DFT results

1. FeNi0.75Pd0.25 (P4/mmm, no. 123), random solid solution: r2SCAN alloy formation energy relative to the end members 20.6 meV/atom, interaction parameter Ω 0.220 eV per shared site, net spin magnetic moment per atom 1.76 μB per atom, density ρ 8.88 g/cm3, excess volume relative to Vegard's law 0.6 %
2. VPt1.5Al1.5 (I4/mmm, no. 139), random solid solution: r2SCAN alloy formation energy relative to the end members -178.9 meV/atom, interaction parameter Ω -0.954 eV per shared site, density ρ 10.8 g/cm3, excess volume relative to Vegard's law 1.2 %
3. AgGaS0.75Se1.25 (I-42d), random alloy: r2SCAN alloy formation energy relative to the end members 5.0 meV/atom, interaction parameter Ω 0.042 eV per shared site, density ρ 5.30 g/cm3, excess volume relative to Vegard's law -0.2 %
4. Zn0.75Mn0.25V2O4 (I41/a), random alloy: r²SCAN+U alloy formation energy relative to the end members 1.0 meV/atom, interaction parameter Ω 0.039 eV per shared site, density ρ 5.05 g/cm3, excess volume relative to Vegard's law 0.0 %